r2SCAN meta-GGA gives D019 MoIr3 a unit cell volume (Z = 2) of 115.1 Å³ and a volume per atom of 14.38 Å³. DFT (PBE) gives La1 Ru2 Si2 (I4/mmm) a volume of the conventional unit cell (Z = 2) of 179.5 Å³. DFT (PBE) gives Au5 Pt3 (P4mm) a unit cell volume of 136.0 Å³ and a number of formula units Z of 1. PET-OMAD-S (machine-learned potential) predicts that YCoGa5 (P4/mmm) has a volume of the unit cell of 116.4 Å³ and a number of formula units Z of 1. r2SCAN+rVV10 predicts that Al2 Ca1 Te4 (Cccm) has a unit-cell volume (Z = 4) of 880.9 Å³. DFT (PBE) predicts that chalcopyrite AgAlSe2 (I-42d) has a volume of the conventional unit cell (16 atoms) of 404.2 Å³. r2SCAN+rVV10 predicts that KSbF6 (P42/mcm) has a unit cell volume of 256.6 Å³ and a number of atoms in the cell of 16. r2SCAN meta-GGA gives Pt2AgS3 (P-3m1) a volume of the conventional unit cell of 224.8 Å³ and a number of formula units Z of 2. EAM (force field) predicts that Al1 Cu8 (C2/m) has a unit cell volume (18 atoms) of 222.0 Å³ and a volume per atom of 12.33 Å³. r2SCAN+rVV10 gives cubic perovskite SrCrO3 (Pm-3m) a unit cell volume (5 atoms) of 55.40 Å³. r2SCAN meta-GGA gives Cu5 Ni2 Pt7 W2 (I-42m) a conventional cell volume (32 atoms) of 437.9 Å³. r2SCAN meta-GGA predicts that Au1 Co2 Cu1 Sn4 (P-3m1) has a cell volume of 147.3 Å³ and a number of formula units Z of 1. SCAN gives Br1 Cs1 Ge1 I2 (P4/mmm) a cell volume (Z = 1) of 196.6 Å³. vdW-DF2 gives Zn2Ta2O7 (C2/m) a volume of the conventional unit cell (Z = 2) of 315.8 Å³. SevenNet-0 (machine-learned potential) predicts that O7 Sb2 Si1 (P6_3/m) has a volume of the conventional unit cell (20 atoms) of 301.4 Å³ and a volume per atom of 15.07 Å³. MACE-MPA-0 (machine-learned potential) gives CdHgBe2S4 (P3m1) a volume of the conventional unit cell of 160.8 Å³ and a number of atoms in the cell of 8. DFT (PBEsol) gives C2 Ta1 W1 (R-3m) a unit-cell volume (hexagonal axes, 12 atoms) of 126.9 Å³. GFN1-xTB (tight binding) gives SnSi9 (I-4m2) a volume of the unit cell of 456.5 Å³ and a number of atoms in the cell of 20. r2SCAN+rVV10 gives Ce1 Ge1 O8 Zr2 (I-42m) a volume of the conventional unit cell (Z = 2) of 280.3 Å³ and a volume per atom of 11.68 Å³. r2SCAN meta-GGA predicts that C2 Hf1 Nb1 (P4/mmm) has a conventional cell volume of 47.27 Å³ and a number of formula units Z of 1. PBE+U gives Eu1 Ga1 Rh2 (P6_3/mmc) a volume of the conventional unit cell of 444.7 Å³, a number of formula units Z of 6 and a volume per atom of 18.53 Å³. DFT (PBEsol) predicts that Al1 C1 Mn3 (Pm-3m) has a cell volume (Z = 1) of 53.12 Å³. r2SCAN meta-GGA predicts that MgBeSi2As4 (I-4) has a unit cell volume (16 atoms) of 338.5 Å³ and a volume per atom of 21.15 Å³. HSE12 gives Al3 As1 N1 P1 (P3m1) a unit cell volume (6 atoms) of 104.3 Å³ and a volume per atom of 17.38 Å³. r2SCAN meta-GGA predicts that half-Heusler LiMgP (F-43m) has a unit cell volume (Z = 4) of 214.7 Å³. PET-MAD-S 1.6 (machine-learned potential) gives C1 Si1 Sn3 (R3m) a unit-cell volume (hexagonal axes, Z = 6) of 697.8 Å³. r2SCAN+D3(BJ) predicts that F5 Nb1 (I4/m) (remark: doubtful) has a unit cell volume (12 atoms) of 164.2 Å³. r2SCAN+rVV10 predicts that Ca2 S4 Sn1 (Pnma) has a cell volume (28 atoms) of 739.5 Å³ and a volume per atom of 26.41 Å³. DFT (PBEsol) gives Co1 Ti2 (I4/mcm) a unit cell volume of 172.1 Å³, a number of formula units Z of 4 and a volume per atom of 14.34 Å³. revPBE gives defect chalcopyrite HgGa2S4 (I-4) a cell volume V of 344.8 Å³, a number of formula units Z of 2 and a volume per atom of 24.63 Å³. rigid-ion Morse (force field) predicts that Ge3 O8 Si1 (P2/m) has a unit cell volume of 109.6 Å³ and a number of formula units Z of 1. r2SCAN+rVV10 gives B3 Be1 C2 K1 (P2_12_12_1) a cell volume (Z = 4) of 285.3 Å³.